{"formula": "strontium arsenide SrAs", "sg": "P-62m, no. 189", "case": "(11-20) facet, outermost layer Sr, subsurface 2 Sr and 6 As, from the bulk band edges", "xc": "r2SCAN+rVV10", "surface IP [eV]": 1.85}
{"formula": "sodium monophosphide", "sg": "P212121, no. 19", "case": "(0 0 1) facet, 15.1 Å film", "xc": "LDA", "surface IP [eV]": 2.78}
{"formula": "tin tungsten oxide Sn3WO6", "sg": "P63, no. 173", "case": "(10-10) facet", "xc": "r2SCAN+rVV10", "surface IP [eV]": 5.71}
{"formula": "barium arsenide BaAs2", "sg": "Pc, no. 7", "case": "(0 1 0) facet", "xc": "r²SCAN", "surface IP [eV]": 4.18}
{"formula": "TlF3", "sg": "Pnma", "case": "(031) surface, ending in Tl over 2 F, from the bulk band edges", "xc": "HSE06", "surface IP [eV]": 10.49}
{"formula": "NaIO2F2", "sg": "Cmcm", "case": "(110) surface, ending in half a plane of Na over F, from the bulk band edges", "xc": "HSE06", "surface IP [eV]": 8.00}
{"formula": "cesium magnesium cadmium sulfide Cs2Mg2CdS4", "sg": "Ibam, no. 72", "case": "(0 0 1) facet", "xc": "r2SCAN+rVV10", "surface IP [eV]": 3.22}
{"formula": "BiVSbO6", "sg": "C2/c, no. 15", "case": "(1 1 0) facet, outermost layer Bi2O4, subsurface VSb, from the bulk band edges", "xc": "r2SCAN+U", "surface IP [eV]": 4.85}